DFT results

formula & space group & case & theory & remark & result \\
\hline
GaAuBa & P2$_{1}$3, No. 198 & p-type transport & r²SCAN + spin-orbit coupling & The undoped crystal's own electrons and holes change the coefficient by 10 μV/K or more up to 10²¹ per cm³ at 300 K, up to 10²¹ at 600 K and up to 10²¹ at 900 K, and the second set's often at heavier doping and lower temperature too. Those values hang on the overlap, and on giving electrons and holes the same relaxation time. r2SCAN can close a real gap. HSE06 gives these bands no gap & Seebeck coefficient at 600 K (doping 1e+18 per cm³) 24 μV/K; Seebeck coefficient at 600 K (doping 1e+19 per cm³) 25 μV/K; Seebeck coefficient at 600 K (doping 1e+20 per cm³) 26 μV/K; Seebeck coefficient at 600 K (doping 1e+21 per cm³) 34 μV/K \\
BaCa3S4 & P4/mmm & - & DFT-HSE06 & - & volume 26.0 Å³ per atom \\
Y$_{2}$Se & P$\bar{3}$m1, No. 164 & - & r²SCAN+rVV10 & - & states at the Fermi level 0.56 per eV per atom \\
CuScB & Cmcm, No. 63 & - & DFT-r2SCAN & - & unscreened plasma energy of free electrons 4.11 eV; least unscreened plasma energy over polarisations 1.93 eV; lowest plasmon 16.50 eV; sunlight absorbed by an opaque piece 52 %; daylight through a 10 nm film 26 %; width of hyperbolic range 0.11 eV \\